## K3Sr2MoO6 [C2/m]
hybrid DFT (HSE06) results
calculated bandgap energy: 2.0 eV

## In₂GaAlP₃Sb [Cm, monoclinic], -1% biaxial strain in the (001) plane
hybrid DFT (HSE06) results
calculated bandgap energy: 0.9 eV

## MgZr3N [Pm-3m]
DFT (r2SCAN) results
calculated bandgap energy: 0.0 eV

## Ca₅MgSe₆ [P6̄2m, hexagonal]
DD-r2SCANH results
calculated bandgap energy: 3.9 eV

## Sc₂RhGeSi [C2/m, monoclinic]
DFT (r2SCAN) results
calculated bandgap energy: 0.0 eV

## MnUO₄ [Cmmm, orthorhombic]
hybrid DFT (HSE06) results
calculated bandgap energy: 2.3 eV

## wurtzite BeSe, +3% biaxial strain in the (11-20) plane, other dimensions held
hybrid DFT (HSE06) results
calculated bandgap energy: 4.1 eV
experiment: unstrained BeSe (F-43m): band gap = 4.2 eV

## YScAu₆ [C2/m, monoclinic]
DFT (r2SCAN) results
calculated bandgap energy: 0.0 eV